Simulation summary

Compound; Space group; Functional; Result
Zn2Au2Mg3; Cmmm; r²SCAN; worst-axis ρ0λ 14.6 ×10⁻¹⁶ Ω m²
Hf2Ga5; P4/mbm; r²SCAN; worst-axis ρ0λ 25.5 ×10⁻¹⁶ Ω m²
Pt3IrB2; C2/m; r²SCAN; worst-axis ρ0λ 14.6 ×10⁻¹⁶ Ω m²
Ir4EuB4; P4_2/n; r²SCAN; worst-axis ρ0λ 49.5 ×10⁻¹⁶ Ω m²
SnMgSc6; P4/mmm; r²SCAN; "worst-axis ρ0λ 28.4 ×10⁻¹⁶ Ω m²; spin polarization P of the electric current -3 %"
La3Au2Ga3; Cmcm; r²SCAN; worst-axis ρ0λ 32.4 ×10⁻¹⁶ Ω m²
Ga6Zr5; Cmmm; r²SCAN; worst-axis ρ0λ 31.3 ×10⁻¹⁶ Ω m²
Sn4AgMg5; P4/mmm; r²SCAN; worst-axis ρ0λ 14.1 ×10⁻¹⁶ Ω m²
MnZrAs2; P4/nmm; r²SCAN; "worst-axis ρ0λ 48.4 ×10⁻¹⁶ Ω m²; spin polarization P of the electric current 18 %"
HoAl; Pbcm; r²SCAN; worst-axis ρ0λ 46.9 ×10⁻¹⁶ Ω m²
Al7Ba2Si; P-4m2; r²SCAN; worst-axis ρ0λ 143 ×10⁻¹⁶ Ω m²
Co2La2Ge2C; C2/m; r²SCAN; worst-axis ρ0λ 43.9 ×10⁻¹⁶ Ω m²
VCrAlC; P63mc; r²SCAN; worst-axis ρ0λ 34.0 ×10⁻¹⁶ Ω m²
Y3Pd2Sn3; Cmcm; r²SCAN; worst-axis ρ0λ 60.8 ×10⁻¹⁶ Ω m²
Ba3Cu2Ga2; C2/m; r²SCAN; worst-axis ρ0λ 46.4 ×10⁻¹⁶ Ω m²
ordered PdIn0.2Al0.8; P4/mmm; r²SCAN; worst-axis ρ0λ 12.1 ×10⁻¹⁶ Ω m²
Al3Ni7La2; P2/m; r²SCAN; worst-axis ρ0λ 17.1 ×10⁻¹⁶ Ω m²
LaCa2Sb2; P-3m1; r2SCAN+rVV10; worst-axis ρ0λ 80.5 ×10⁻¹⁶ Ω m²
Ga3Pd2La3; P-62m; r²SCAN; worst-axis ρ0λ 24.8 ×10⁻¹⁶ Ω m²
Pu2PaCs3Se6; C2/m; r2SCAN+rVV10; "worst-axis ρ0λ 539 ×10⁻¹⁶ Ω m²; spin polarization P of the electric current 100 %"
Ba2In3Sn; Cm; r²SCAN; worst-axis ρ0λ 54.3 ×10⁻¹⁶ Ω m²
TaSb2; I4/mcm; r²SCAN; worst-axis ρ0λ 18.6 ×10⁻¹⁶ Ω m²
Ir2La3O; C2/c; r²SCAN; worst-axis ρ0λ 50.2 ×10⁻¹⁶ Ω m²
AgIr3La6; P2_1/m; r²SCAN; worst-axis ρ0λ 51.6 ×10⁻¹⁶ Ω m²